Computed values

[r²SCAN] LaLuY2O6 (Pm), ε_[100] = +0.5%, uniaxial: first-shell Y bond distance (max.) = 2.556 Å, average strain perpendicular to the loading direction = -0.127 %